DFT results

We ran PET-OMAD-S (machine-learned potential) on Cu3AsS4 (Pm) and found that its E − E(Pmn21 ordering) is 74.12 meV atom⁻¹.